Calculated properties

Formula, Symmetry, System, Method, Remark, Result
scheelite LaNbO4, -, "substitutional Mg impurity at the La site, at the defect's most favorable μ limit", r2SCAN with HSE06 band edges, -, E_form at the VBM (q = +2) 0.82 eV; E_form at the VBM (q = +1) 1.88 eV; E_form at the VBM (q = -1) 4.21 eV
Ti2InC, P63/mmc, -, r2SCAN+rVV10, -, C33 274 GPa; C44 96.5 GPa; C66 120 GPa
vigezzite (CaNb2O6), -, -, DFT (r2SCAN), -, ε_inf 5.00; lowest zone-center optical phonon frequency -38 cm⁻¹; frequency of the highest optical mode at the Γ point (LO–TO splitting included) 874 cm⁻¹
CuCr(PO4)2, "P21/m, #11", -, r2SCAN+U, -, separation of the two highest valence bands in the VBM spin channel 0.00 eV
ZnTa2O6, Pbcn, at 300 K, DFT (r2SCAN), -, phonon thermal conductivity (κph) 3.2 W/m-K; lattice thermal conductivity κl in the absence of isotopic disorder 3.2 W/m-K; phonon thermal conductivity κph in grains of size 100 nm 2.5 W/m-K; lattice heat diffusivity 1.1 mm²/s; ρc_v 2.78 MJ/(m³ K); anharmonic phonon linewidth as a percentage of phonon frequency (weighted by heat capacity) 2.9
BeGeN2, "I-42d, #122", substitutional Mn impurity at the Ge site, r2SCAN with HSE06 band edges, -, free-to-bound emission linewidth at 300 K (electron capture in charge state +1) 0.60 eV
HfCrRh14, P4/mmm, -, DFT (r2SCAN), -, formation energy per atom -0.20 eV per atom
HfMo2O8, "P-31c, #163", "interstitial H, at the defect's most favorable μ limit", r2SCAN+rVV10 with HSE06 band edges, -, defect formation energy at mid-gap -0.17 eV
Ba4OCl6, "P63mc, #186", free holes, r2SCAN with spin–orbit coupling, "The holes are so heavy that they may hop rather than move in bands, which the calculation assumes", maximum power factor per unit relaxation time (PF/τ) at 300 K 4.8 ×10¹⁰ W/(m K² s); maximum power factor per unit relaxation time (PF/τ) at 600 K 3.6 ×10¹⁰ W/(m K² s); maximum power factor per unit relaxation time (PF/τ) at 900 K 2.7 ×10¹⁰ W/(m K² s)
Ag2Ga2TeSe3, "C2, #5", "vacant Se site, 4c lattice site at (0.25, 0.23, 0.29) in reduced coordinates", r2SCAN+rVV10 with HSE06 band edges, -, "no-phonon line energy for hole trapping by the defect in charge state -1 1.05 eV; Franck–Condon shift for hole capture at charge -1 0.16 eV; mean energy of the phonons coupled to hole capture by a centre of charge -1 18 meV; Huang–Rhys factor S (lower bound, hole capture, q = -1) 8.8; classical hole capture barrier from the configuration coordinate diagram (initial charge -1) 1.24 eV; luminescence peak if a centre of charge -1 captures a hole radiatively 0.89 eV"
La2Co3PtAs4, "P-4m2, #115", -, DFT (r2SCAN), -, maximum ρλ over the transport axes 39.3 ×10⁻¹⁶ Ω m²
Gd2Fe17N3, "R-3m, #166", -, DFT (r2SCAN), -, magnitude of the N quadrupole coupling constant 0.959 MHz; maximum nitrogen nuclear quadrupole resonance (NQR) frequency 0.735 MHz